| crystal | space group | method | estimated Eu²⁺ 5d–4f emission energy [eV] |
|---|---|---|---|
| KNaSiO3 | P21 | an estimate of the light of Eu²⁺ (r2SCAN+U ΔSCF, scaled to measurement, and a learned potential's force constants for a structure that it relaxed and DFT didn't) | 2.40 |
| SrAl<sub>2</sub>S<sub>4</sub> | P2<sub>1</sub>/c, #14 | an estimate of Eu²⁺'s light (r2SCAN+U ΔSCF and a learned potential's force constants, scaled to measurement) | 2.54 |